At the r2SCAN level, monoclinic ZrSnO₄ (P2/c) shows a Fröhlich electron–LO-phonon coupling constant α for the conduction band of 2.25, a binding energy of the large electron polaron of 178.6 meV, an effective mass of the large electron polaron of 1.423 m0, a Fröhlich coupling constant for holes of 3.79 and a Fröhlich polaron binding energy for holes of 307.8 meV.
At the r2SCAN level, InAlPSb (Pmm2) shows a maximum distance from P to its first-shell neighbors of 2.594 Å.
At the r2SCAN+rVV10 level, the ThN(100)/Cu(110) interface, coincidence cell 4 shows a W_sep of 2.82 J/m^2, a shortest interatomic distance across the interface of 2.13 Å and a V_CPD of -2.01 eV.
According to r2SCAN, monoclinic Na₂BeGeO₄ (P2₁/c) has a bandgap pressure coefficient α_P of 62.9 meV/GPa, a computed dE_g/d ln V of -5.12 eV, a computed volume deformation potential of the minimum direct band gap of -4.69 eV and a bulk modulus (K) of 81.4 GPa.
According to r2SCAN, a (011)-oriented surface of orthorhombic Ru₆AlSi₅ (Immm) (Si-terminated, with Ru and Al beneath and, on the other side, Ru-terminated, with Si, Ru, Si and Ru beneath) has an average surface energy of 2.49 J/m^2 and an average tensile surface stress (τ_11 + τ_22)/2 of 1.9 N/m.
At the r2SCAN level, Li2CaGeO4 (I-42m) shows a principal component of the electric field gradient at the oxygen site of 7.78 ×10²¹ V/m², a quadrupole asymmetry parameter for oxygen of 0.20, a size of the O NMR quadrupolar coupling C_Q of 4.81 MHz and a highest-frequency O NQR line of 1.43 MHz.
At the r2SCAN level, tetragonal Fe₂CoB₂ (P4/mbm) shows a formation enthalpy of -0.23 eV per atom.
At the r2SCAN level, hexagonal RbScO₂ (P6₃/mmc) (600 K) shows a cutoff frequency for 50% of the phonon heat transport in 100 nm grains of 114 cm⁻¹ and a cutoff frequency for 90% of the phonon heat transport in 100 nm grains of 312 cm⁻¹.